Q: What does r2SCAN+rVV10 give for TiTlLi<sub>3</sub>S<sub>4</sub> (P-43m, #215)?
A: The volume is 24.9 Å³ per atom.

Q: What does r²SCAN give for AlNi<sub>2</sub> (I4/mmm, #139)?
A: The lattice constant a is 2.796 Å, the lattice constant c is 8.638 Å, the density is 7.100 g/cm³ and the mean distance to the nearest neighbour is 2.430 Å.

Q: What does RPA@r2SCAN give for SnInRh<sub>2</sub> (P4/mmm, #123)?
A: The formation energy is -0.46 eV per atom.

Q: What does r2SCAN+rVV10 give for Pb3OSeS (P21/m)?
A: The nearest neighbours (Pb–O) is 2.25 Å, the nearest neighbours (Pb–S) is 2.69 Å and the nearest neighbours (Pb–Se) is 2.93 Å.

Q: What does LDA give for InCu (P6<sub>3</sub>/mmc, #194) (-1.5% [1-100] uniaxial strain)?
A: The lowest optical phonon at the zone centre (negative if imaginary) is 111.3 cm⁻¹.

Task: estimate the r2SCAN+rVV10 shifted to the HSE06 gap result for CaSr<sub>2</sub>AsN (P4/mmm, #123).
Answer: refractive index at long wavelengths 2.74, electronic permittivity 7.52, refractive index at 589 nm 3.22, birefringence at long wavelengths 0.165, birefringence at 589 nm 0.095 and onset of direct absorption at 1 per μm 1.00 eV

Task: estimate the r2SCAN+rVV10 result for LiPd (10-10) (P-6m2) grown on PrH<sub>2</sub> (111) (Fm-3m).
Answer: work of separation 2.19 J/m², shortest distance across 1.74 Å and contact potential 1.65 eV

Q: What does LDA give for GaTiF<sub>6</sub> (R-3, #148) (remark: doubtful: it includes the strain energy of another functional's geometry)?
A: The formation energy is -3.13 eV per atom.

Q: What does r2SCAN+rVV10 with HSE06 band edges give for the point defect O<sub>Se</sub> in In<sub>2</sub>Se<sub>3</sub> (diindium triselenide) (Imm2, #44) (4d position, fractional coordinates 0, 0.35, 0.21, optimal growth conditions for forming this defect)?
A: The formation energy with Fermi level in mid gap is 1.05 eV.

Task: estimate the HSE06+SOC result for p-type conduction in ZnSr<sub>2</sub>SbP (P2<sub>1</sub>/m, #11).
Answer: Seebeck coefficient at 300 K (doping 1e+18 per cm³) 350 μV/K, Seebeck coefficient at 300 K (doping 1e+19 per cm³) 168 μV/K and Seebeck coefficient at 300 K (doping 1e+20 per cm³) 52 μV/K

Task: estimate the r²SCAN result for BaSc2(P2O7)2 (P-1).
Answer: field gradient Vzz (Ba) -11.2 ×10²¹ V/m², field gradient's asymmetry (Ba) 0.99, quadrupole coupling size (Ba) 63.7 MHz, highest NQR line (Ba) 36.6 MHz, field gradient Vzz (Sc) -0.88 ×10²¹ V/m² and field gradient's asymmetry (Sc) 0.70

Q: What does r²SCAN give for AgRhYCa (P4mm, #99)?
A: The plasma frequency is 4.97 eV, the rms Fermi velocity is 5.74 ×10⁵ m/s, the resistivity times mean free path is 12.6 ×10⁻¹⁶ Ω m², the lowest plasma frequency is 4.72 eV, the highest plasma frequency is 5.43 eV and the resistivity times mean free path along best axis is 12.1 ×10⁻¹⁶ Ω m².

Task: estimate the r²SCAN result for FeMn<sub>3</sub> (Pmmm, #47).
Answer: resistivity times mean free path along worst axis 22.5 ×10⁻¹⁶ Ω m² and spin polarisation of current -15 %

Task: estimate the PBEsol result for the point defect Cu<sub>Au</sub> (5-fold site) in Ga<sub>4</sub>AgAu<sub>3</sub>Sr<sub>2</sub> (C222, #21) (1 of 9 replaced).
Answer: density of states within about 0.4 eV of the Fermi level 0.451 states/eV per atom

As measured, Bi2Te3 (R-3m) has a formation enthalpy of -18.75 kcal/mol (298 K, thermochemical measurement).
Q: What does optB86b-vdW give for Bi<sub>2</sub>Te<sub>3</sub> (bismuth(III) telluride) (P-3c1, #165)?
A: The formation energy is -0.20 eV per atom.

Q: What does r²SCAN give for CuZr<sub>5</sub>Sb<sub>3</sub> (P6<sub>3</sub>/mcm, #193)?
A: The absorption of a small sphere in water (400 to 700 nm) is 15 μm²/μm³ and the absorption of a small sphere in water (700 to 1350 nm) is 5.8 μm²/μm³.

Q: What does AM05 give for the (11-20) surface of CoNiCu3 (R3m) (5.0 Å film)?
A: The work function is 4.20 eV.

Task: estimate the r²SCAN result for V<sub>3</sub>RhO<sub>9</sub> (C2/c, #15).
Answer: static dielectric constant 10.1

Task: estimate the r²SCAN result for CoSrGe<sub>2</sub> (R-3m, #166).
Answer: reflectance (450 nm) 33 %, reflectance (550 nm) 40 %, reflectance (633 nm) 46 % and reflectance (650 nm) 47 %

Task: estimate the r²SCAN result for AgKF<sub>2</sub> (R-3m, #166) (remark: without LO-TO splitting).
Answer: highest zone-center phonon frequency 473 cm⁻¹

Task: estimate the r2SCAN+rVV10 result for CaPtH2F8 (C2/m).
Answer: electron mass (along b) 3.4 m_e and electron mass (along c) 23 m_e

Q: What does r²SCAN give for TmRu2Ge2 (I4/mmm)?
A: The nearest neighbours (Ru–Ge) is 2.41 Å and the nearest neighbours (Tm–Ru) is 3.22 Å.

Q: What does r²SCAN give for Pd<sub>3</sub>Rh<sub>2</sub>Ti<sub>3</sub> (P-62m, #189)?
A: The resistivity times mean free path along worst axis is 21.2 ×10⁻¹⁶ Ω m².

Task: estimate the r2SCAN+rVV10 shifted to the HSE06 gap result for Li2HgSnSe4 (I-42m).
Answer: refractive index at 589 nm (across c) 2.88 and refractive index at 589 nm (along c) 2.87